compound & symmetry & case & method & Sommerfeld coefficient γ [mJ/(mol K²)] \\
\hline
Ru-Ni-Al compound RuNi$_2$Al$_3$ & #164 & +0.75% (11$\bar{2}$0) biaxial strain & PBEsol+DMFT & 8.076 \\
TiCr$_2$VC$_2$ (titanium chromium vanadium carbide) & #194 & - & PBEsol+DMFT & 17.502 \\
CoPdNi3 & R3m & (11-20) surface, 5.1 Å film & PBEsol+DMFT & 145.20 \\
Rh-Pt-Zn compound RhPt$_2$Zn & #139 & (100) surface plane, slab thickness = 5.8 Å & PBEsol+DMFT & 13.232 \\